{"compound": "monoclinic Ba2ZnO3(001) on a tetragonal PbTiO3(100) substrate", "method": "r2SCAN+rVV10 with HSE06 band edges", "valence offset (film less substrate) [eV]": -0.861, "conduction offset (film less substrate) [eV]": 0.751}
{"compound": "Ca3Ge2P4", "space_group": "P21/c", "method": "r²SCAN", "shear modulus [GPa]": 41.7, "Young's modulus [GPa]": 101, "Poisson ratio": 0.21, "density [g/cm³]": 3.17, "hydrostatic bulk modulus [GPa]": 57.9, "universal anisotropy index": 0.23}
{"compound": "TaZnGaSi", "space_group": "I-4m2", "method": "HISS", "volume [Å³ per atom]": 14.8}
{"compound": "Ra2AsI", "space_group": "R-3m", "system": "(11-20) facet, 4.9 Å slab", "method": "r²SCAN", "surface energy [J/m²]": 0.42}
{"compound": "Rb2CuTe2", "space_group": "C2/m", "method": "r2SCAN+rVV10", "states at Fermi level with spin-orbit coupling [per eV per atom]": 0.33}
{"compound": "SrPTe3", "space_group": "P21/c", "system": "Sr vacancy defect (Vac_{Sr}), in the growth environment that most promotes this defect", "method": "r2SCAN+rVV10 with HSE06 band edges", "remark": "further charges may be stable", "formation energy with Fermi level at valence band top (charge +2) [eV]": 1.98, "formation energy with Fermi level at valence band top (charge 0) [eV]": 1.75, "formation energy with Fermi level at valence band top (charge -1) [eV]": 2.41, "formation energy with Fermi level at valence band top (charge -2) [eV]": 3.10}
{"compound": "Li2CuIBr2", "space_group": "Cmc21", "method": "r2SCAN+rVV10", "electron mass (along c) [m_e]": 0.32, "electron mass (along b) [m_e]": 0.35, "electron mass (along a) [m_e]": 0.35}
{"compound": "HgGa2SeS3", "space_group": "P1", "method": "r²SCAN", "hole mass (at 19° from [10−1]) [m_e]": 0.47, "hole mass (at 4° from b) [m_e]": 1.3, "hole mass (at 19° from the normal to the bc plane) [m_e]": 3.7}
{"compound": "sphene (CaTiSiO5)", "space_group": "C2/c", "system": "P-on-Si substitution (P_{Si})", "method": "r2SCAN with HSE06 band edges", "remark": "further charges may be stable", "zero phonon line (hole capture at charge 0) [eV]": 3.90, "relaxation energy (hole capture at charge 0) [eV]": 0.91, "mean phonon energy (hole capture at charge 0) [meV]": 97, "lower bound on the Huang Rhys factor (hole capture at charge 0)": 9.4, "classical barrier to nonradiative capture (hole capture at charge 0) [eV]": 2.43, "emission peak if radiative (hole capture at charge 0) [eV]": 2.98}
{"compound": "Ti2Co3RhIn2", "space_group": "P-4m2", "method": "r²SCAN", "energy of formation [eV per atom]": -0.39}
{"compound": "C10H13AgO2S2", "space_group": "P-1", "method": "r2SCAN+rVV10", "mean Bader basin volume (Ag) [Å³]": 19.9, "mean Bader basin volume (H) [Å³]": 6.5, "mean Bader basin volume (C) [Å³]": 10.5, "mean Bader basin volume (O) [Å³]": 15.7, "mean Bader basin volume (S) [Å³]": 22.6}
{"compound": "MnOs8Cu", "space_group": "P-3m1", "method": "r²SCAN", "energy of formation [eV per atom]": 0.01}
{"compound": "Ti4ZnInC2", "space_group": "P-6m2", "method": "r²SCAN", "unscreened plasma energy of free electrons [eV]": 3.87, "least unscreened plasma energy over polarisations [eV]": 1.60, "lowest plasmon [eV]": 15.24, "sunlight absorbed by an opaque piece [%]": 48, "daylight through a 10 nm film [%]": 27, "width of hyperbolic range [eV]": 0.00}
{"compound": "1T-PtSe2", "system": "Mg-on-Pt substitution (Mg_{Pt}), 11.1% Mg substitution", "method": "r2SCAN+D3(BJ)", "density of states within about 0.4 eV of the Fermi level [states/eV per atom]": 0.257}
{"compound": "ZrGe2O6", "space_group": "P42/mnm", "method": "r²SCAN", "shear modulus [GPa]": 121, "Young's modulus [GPa]": 310}
{"compound": "CoPdSn4", "space_group": "P4/mmm", "method": "r²SCAN", "shear modulus [GPa]": 36.4, "Young's modulus [GPa]": 96.0, "Poisson ratio": 0.32, "density [g/cm³]": 8.46, "hydrostatic bulk modulus [GPa]": 88.2, "universal anisotropy index": 0.04}
{"compound": "Ba(BrO3)2", "space_group": "C2/c", "system": "for T = 300 K", "method": "r²SCAN", "lattice thermal conductivity [W/(m K)]": 1.2, "isotopically pure lattice thermal conductivity [W/(m K)]": 1.2, "lattice thermal conductivity in 100 nm grains [W/(m K)]": 1.0, "lattice thermal diffusivity [mm²/s]": 0.65, "isochoric heat capacity [MJ/(m³ K)]": 1.78, "heat capacity weighted anharmonic linewidth percent of frequency": 3.8}
{"compound": "orthorhombic CaTiO3(010) with an orthorhombic CaMnO3(010) overlayer", "method": "r2SCAN+rVV10", "work of separation [J/m²]": 3.46, "shortest distance across [Å]": 1.86, "interface dipole [eV]": 3.01}
{"compound": "Ga4Te3", "space_group": "Pnnm", "method": "r2SCAN+rVV10 shifted to the HSE06 gap", "computed onset above band gap [eV]": 0.08, "onset of direct absorption at 10 per μm [eV]": 1.49, "direct absorption at 589 nm [per μm]": 23, "efficiency of an ideal solar cell 0.5 μm thick by direct absorption [%]": 16.6}
{"compound": "Ta6W5Ru", "space_group": "Immm", "system": "(001) surface, 20.3 Å film", "method": "AM05", "work function [eV]": 4.45}
{"compound": "Li4GeO4", "space_group": "Cmcm", "system": "F on O's site, site 8f at 0 0.2 0.51, in the growth that favours it most", "method": "r2SCAN with HSE06 band edges", "formation energy with Fermi level in mid gap [eV]": 1.16}
{"compound": "MgHgSe2", "space_group": "P21/m", "method": "r2SCAN+rVV10 shifted to the HSE06 gap", "refractive index at long wavelengths": 2.80, "electronic permittivity": 7.81, "refractive index at 589 nm": 3.21, "birefringence at long wavelengths": 0.834, "birefringence at 589 nm": 1.352, "onset of direct absorption at 1 per μm [eV]": 1.42}
{"compound": "Hg2Zn5S4Se3", "space_group": "R3m", "method": "PET-OMAD-S (machine-learned potential)", "lowest optical phonon at the zone centre (negative if imaginary) [cm⁻¹]": 20.96}
{"compound": "Ac3Ga5SnO14", "space_group": "P321", "method": "r²SCAN", "mean electron mass [electron masses]": 0.35}
{"compound": "rhombohedral MgTiO3(01-12) on a β-TeO3(01-12) substrate, coincidence cell 3", "method": "r2SCAN+rVV10 with HSE06 band edges", "valence offset (film less substrate) [eV]": 0.865, "conduction offset (film less substrate) [eV]": 2.98}
{"compound": "Au2ZnSb", "space_group": "R-3m", "method": "r²SCAN", "states at the Fermi level [per eV per atom]": 0.40}
{"compound": "Zn3BeO4", "space_group": "Pmn21", "method": "r²SCAN", "mean longitudinal polar phonon [meV]": 77}
{"compound": "Y4InS3", "space_group": "Pm-3m", "method": "r²SCAN", "phonon-limited resistivity at 300 K along the best direction in r2SCAN [μΩ cm]": 29.80, "ratio of the highest to the lowest resistivity by direction in r2SCAN": 1.00, "phonon-limited resistivity at 77 K by Ziman's formula in r2SCAN [μΩ cm]": 4.89, "rise of the phonon-limited resistivity with temperature at 300 K in r2SCAN [% per K]": 0.360, "Drude lifetime of the electrons at 300 K in r2SCAN [fs]": 15.2, "plasma energy in r2SCAN [eV]": 3.29}
{"compound": "Rb2AgRhF6", "space_group": "Fm-3m", "method": "DD-r2SCANH", "remark": "doubtful: the step to a band edge, which was taken from another method's bands, may not hold here", "computed band gap [eV]": 5.64}
{"compound": "Sr2In3Bi3", "space_group": "Pmmm", "system": "(010) surface, ending in In3Bi over Sr2Bi2 and, on the other side, ending in Sr2Bi2 over In3Bi", "method": "r2SCAN+rVV10", "mean surface energy [J/m²]": 0.58, "mean tensile surface stress averaged over directions [N/m]": 1.0}
{"compound": "LaMnNP", "space_group": "P4/nmm", "system": "+3% biaxial strain in the (001) plane, other dimensions held", "method": "GGA-PBEsol", "mean distance to the nearest neighbour [Å]": 2.065, "shortest distance from La to its first shell of neighbours [Å]": 2.498, "longest distance from La to its first shell of neighbours [Å]": 2.751}
{"compound": "BeZnSi2P4", "space_group": "I-4", "method": "r²SCAN", "energy above hull [meV/atom]": 10, "cohesive energy [eV/atom]": 3.94, "density [g/cm³]": 2.97}